First-principles data

Task: estimate the PET-OMAD-S (machine-learned potential) result for Ta3V3GaGe (space group R3).
Answer: unit cell volume (hexagonal axes) 359.6 Å³ and number of formula units Z 3

Task: estimate the r²SCAN result for MgPd$_4$Rh$_5$Ti$_2$ (space group #25).
Answer: cell volume V 173.0 Å³, number of formula units Z 1 and volume per atom 14.42 Å³

Q: What does HISS give for VPt (space group Cmmm)?
A: The unit cell volume (8 atoms) is 111.0 Å³.

Task: estimate the r²SCAN result for BiMg$_3$Rh (space group #51).
Answer: volume of the conventional unit cell 216.7 Å³ and number of atoms in the cell 10